Calculated properties

1. MgCu2Sn2 (C2/m): MACE-MPA-0 (machine-learned potential) unit cell volume 206.4 Å³, number of formula units Z 2, volume per atom 20.64 Å³
2. Pd2TiIn (Fm-3m): RPBE unit cell volume 276.2 Å³, number of atoms in the cell 16, volume per atom 17.26 Å³
3. rhombohedral trinickel disulfide: PET-MAD-S 1.6 (machine-learned potential) unit cell volume (hexagonal axes, Z = 3) 197.1 Å³
4. CoNi2Cu2 (R3m): MACE-MPA-0 (machine-learned potential) unit cell volume (hexagonal axes) 169.4 Å³, number of atoms in the cell 15, volume per atom 11.29 Å³
5. Bi2O2(SeO3) (Cmc21): r2SCAN+rVV10 unit cell volume 486.7 Å³, number of atoms in the cell 32, volume per atom 15.21 Å³
6. ordered In0.25Al0.75P0.75As0.25 (P3m1): HSE06 hybrid DFT unit cell volume (8 atoms) 178.7 Å³
7. barium tin oxide (R32): DFT (PBE) unit cell volume (hexagonal axes) 495.5 Å³, number of atoms in the cell 30
8. VFeSb (F-43m): r2SCAN meta-GGA unit cell volume (12 atoms) 200.9 Å³
9. PdBiSb (P-1): DFT-LDA unit cell volume 140.5 Å³, number of atoms in the cell 6
10. Mn3Cr9S16 (R3m): r2SCAN meta-GGA unit cell volume (hexagonal axes) 1548 Å³, number of atoms in the cell 84
11. Ti2WPd3Ge3 (Amm2): r2SCAN meta-GGA unit cell volume 276.9 Å³, number of atoms in the cell 18
12. Sc5SnS4 (I4/m): r2SCAN meta-GGA unit cell volume (Z = 2) 387.5 Å³, volume per atom 19.37 Å³
13. PbTi15O32 (P-4m2): r2SCAN meta-GGA unit cell volume (48 atoms) 561.1 Å³
14. Ni12GeB5 (Immm): r2SCAN meta-GGA unit cell volume 330.5 Å³, number of atoms in the cell 36
15. YbPt5 (P6/mmm): SevenNet-0 (machine-learned potential) unit cell volume 110.3 Å³, number of atoms in the cell 6, volume per atom 18.38 Å³
16. Sn2TeSe (R3m): r2SCAN+rVV10 unit cell volume (hexagonal axes) 353.3 Å³, number of formula units Z 3
17. Ba2ZnN2 (I4/mmm): SevenNet-0 (machine-learned potential) unit cell volume (Z = 2) 232.1 Å³
18. molybdenum phosphide (P-6m2): r2SCAN meta-GGA unit cell volume (2 atoms) 28.83 Å³
19. CoSb2F12 (P-1): r2SCAN+U+rVV10 unit cell volume 191.8 Å³, number of atoms in the cell 15
20. BaMgIn3 (I4mm): MS-B86bl unit cell volume (Z = 2) 300.4 Å³
21. Ti8Al (I4/mmm): DFT (PBEsol) unit cell volume 296.7 Å³, number of atoms in the cell 18, volume per atom 16.48 Å³
22. K2AgVS4 (Fddd): DFT (PBEsol) unit cell volume 1611 Å³, number of atoms in the cell 64
23. NbS2Cl2 (C2/m): r2SCAN+rVV10 unit cell volume 433.0 Å³, number of formula units Z 4, volume per atom 21.65 Å³
24. Ti6Sn2C (P-3m1): r2SCAN meta-GGA unit cell volume 148.1 Å³, number of atoms in the cell 9, volume per atom 16.46 Å³
25. Cr3Si-type V3As: r2SCAN meta-GGA unit cell volume 104.1 Å³, number of atoms in the cell 8, volume per atom 13.01 Å³
26. CsScO2 (P4/nmm): r2SCAN+rVV10 unit cell volume 150.9 Å³, number of atoms in the cell 8
27. BaCu2Si (P6_3/mmc): MACE-MPA-0 (machine-learned potential) unit cell volume (Z = 2) 177.3 Å³, volume per atom 22.16 Å³
28. W2Si (I4/mcm): r2SCAN-L unit cell volume 174.4 Å³, number of atoms in the cell 12
29. KMgAsO4·6H2O (Pmn2_1): r2SCAN+rVV10 unit cell volume (Z = 2) 481.0 Å³
30. SrSnF6 (P312): r2SCAN meta-GGA unit cell volume 136.3 Å³, number of atoms in the cell 8, volume per atom 17.04 Å³
31. CrB-type vanadium monoboride: DFT (PBEsol) unit cell volume 70.82 Å³, number of atoms in the cell 8
32. CaMnO2 (R-3m): r2SCAN+U unit cell volume (hexagonal axes) 147.2 Å³, number of formula units Z 3